compound & space group & case & theory & remark & result \\
\hline
orthorhombic NiIr3 & Cmmm & - & r2SCAN & - & permittivity at 633 nm (ε1) -23; permittivity at 633 nm (ε2) 32 \\
tetragonal BaTiRuP2 & I-4m2 & - & r2SCAN & - & volume 20.6 Å³ per atom \\
monoclinic Ba2Cu(BO3)2 & C2/m & - & r2SCAN+U & - & largest spin moment within a sphere 0.67 μB \\
monoclinic KCu3Te2 & C2/m & - & HSE06 + SOC & - & undoped Seebeck coefficient (900 K) -127 μV/K \\
tetragonal Ca2MgNBi & P4/mmm & - & r2SCAN & - & volume 21.3 Å³ per atom \\
hexagonal TiV2 & P6_3/mmc & - & r2SCAN & - & hydrostatic bulk modulus 121 GPa \\
monoclinic Rb6ZnFeO5 & Cm & - & r2SCAN+U & - & energy above hull 5 meV/atom; density 4.05 g/cm³ \\
hexagonal CaAu2Zn3 & P6/mmm & - & r2SCAN & - & width of hyperbolic range 0.00 eV; mean interband ε2 from 800 to 2500 nm 35 \\
monoclinic LaMg9Rh3 & C2/m & - & r2SCAN & - & reflectance (450 nm) 59 %; reflectance (550 nm) 58 %; reflectance (633 nm) 62 %; reflectance (650 nm) 63 % \\
Cd3Te2Se & Cc & - & HSE06 & - & calculated band gap 1.47 eV \\
Ca2Cu3Ge & P63/mmc & - & r2SCAN & - & quadrupole coupling size (Cu) 15.2 MHz; highest NQR line (Cu) 8.13 MHz; field gradient Vzz (Ge) 4.27 ×10²¹ V/m²; field gradient's asymmetry (Ge) 0.00; quadrupole coupling size (Ge) 20.2 MHz; highest NQR line (Ge) 3.37 MHz \\
monoclinic CrS & C2/c & - & vdW-DF-cx & in its own antiferromagnetic order & net magnetic moment 0.00 μB per atom \\
monoclinic Ca6MgAg5 & P2/m & - & r2SCAN & - & interband ε2 (0.5 eV) 25; interband ε2 (0.75 eV) 8.3; interband ε2 (1 eV) 5.4; interband ε2 (1.25 eV) 5.3; interband ε2 (1.5 eV) 5.6; interband ε2 (2 eV) 6.6 \\
tetragonal ScAg2 & I4/mmm & - & r2SCAN & - & plasma energy 4.4 eV; root mean square Fermi speed 0.62 ×10⁶ m/s; coupling weighted logarithmic mean phonon energy 14 meV; coupling weighted root mean square phonon energy 19 meV; lambda times mean square phonon energy 51 meV²; phonon energy below which half of lambda lies 14 meV \\
orthorhombic LaYCo10 & Pmmm & - & r2SCAN & - & field gradient Vzz (La) 12.1 ×10²¹ V/m²; field gradient's asymmetry (La) 0.48; quadrupole coupling size (La) 60.5 MHz; highest NQR line (La) 12.7 MHz; field gradient Vzz (Y) 8.11 ×10²¹ V/m²; field gradient's asymmetry (Y) 0.37 \\
monoclinic LaY3O6 & C2 & point defect Mg_La, 2a position (0, 0, 0), optimal growth conditions for forming this defect & r2SCAN with HSE06 band edges & - & formation energy with Fermi level in mid gap 0.90 eV \\
tetragonal CrNi5Rh2 & I4/mmm & - & r2SCAN & - & formation energy 0.05 eV per atom \\
tetragonal Ta5AlP2 & I4/mcm & - & r2SCAN & - & interband ε2 (3 eV) 15; interband ε2 (5 eV) 12 \\
HfSiO4 with a crystalline Zn3Ir overlayer & - & - & r2SCAN & a learned potential made the glass & work function of the parted electrode 4.405 eV; unrelaxed work of separation 0.861 J/m² \\
CaF2-type NiSi2 & - & point defect Na_Ni, 1/8 substitution & rMS-RPBEl & - & substitution energy 5.02 eV \\
tetragonal Ca2LaAlN & P4/mmm & point defect La_Al (q = 0), 30-atom host supercell & LDA & - & density of states within about 0.4 eV of the Fermi level 0.671 states/eV per atom \\
trigonal BaCaHg2Ge2 & P-3m1 & superlattice with a 1 + 1 repeat & LDA & doubtful: it includes the strain energy of another functional's geometry & formation energy -0.70 eV per atom \\
Ba2SrAl2As4 & C2/m & - & r2SCAN + SOC & The undoped crystal's own electrons and holes change the coefficient by 10 μV/K or more up to 10¹⁸ per cm³ at 600 K and up to 10¹⁹ at 900 K, and the second set's often at heavier doping and lower temperature too. Those values, of which some even have their sign reversed, hang on the gap, and on giving electrons and holes the same relaxation time. r2SCAN usually makes a gap too narrow. HSE06 gives these bands a gap of 0.76 eV & undoped Seebeck coefficient (third, 300 K) 99 μV/K; undoped Seebeck coefficient (third, 600 K) 67 μV/K; undoped Seebeck coefficient (third, 900 K) 49 μV/K \\
rhombohedral Au3VS3Se & R3m & - & PBEsol & - & hole mass (harmonic mean over directions) 0.496 m_e; shear modulus (Hill average) 18.44 GPa; Young's modulus (Hill average) 48.21 GPa; elastic constant C11 66.44 GPa; elastic constant C12 29.25 GPa \\
Co2PtNi2 & - & (10-11) film, thickness ≈ 9 Å, indices referred to the ordered cell, Fe substituted for the outermost Co & r2SCAN & - & work function 4.62 eV \\
tetragonal Ti2Sn & I4/mmm & applied [001]–[100] shear of +1.2% & LDA & - & density of states within about 0.2 eV of the Fermi level 1.008 states/eV per atom; mean Fermi velocity 1.960 10⁵ m/s; energy relative to the unstrained cell 0.766 meV/atom; shear stress 1.191 GPa \\
tetragonal CuMgZnAlS4 & I-4 & - & r2SCAN & - & volume 19.7 Å³ per atom \\
tetragonal Pb2Hg3Te5 & I-4m2 & - & r2SCAN & - & calculated smallest direct gap 0.774 eV \\
Ag–Se glass (24 at.% Ag and 76 at.% Se) & - & - & r2SCAN+rVV10 & a learned potential made the glass; its conductivities tend to be high & Cahill-Pohl minimum thermal conductivity at 300 K 0.33 W/(m K); Cahill-Pohl minimum thermal conductivity at high temperature 0.34 W/(m K); longitudinal speed of sound 2.64 km/s; transverse speed of sound 1.29 km/s \\
orthorhombic Mg2SnGeN4 & Pmn2_1 & holes & r2SCAN + SOC & - & Seebeck coefficient at 900 K (doping 1e+18 per cm³) 827 μV/K; Seebeck coefficient at 900 K (doping 1e+19 per cm³) 628 μV/K; Seebeck coefficient at 900 K (doping 1e+20 per cm³) 430 μV/K; Seebeck coefficient at 900 K (doping 1e+21 per cm³) 234 μV/K \\
orthorhombic GeSi11 & C222 & point defect As_Ge, 1/4 substitution & HSE06 & - & substitution energy 0.53 eV \\
film of Rh (111) on HfSiO4 (100) & - & - & r2SCAN+rVV10 & this method failed a lab check: a work of adhesion's change between two substrates & work of separation 1.09 J/m²; work of adhesion (at most twice the metal's surface energy) 1.09 J/m²; contact angle 126 degrees \\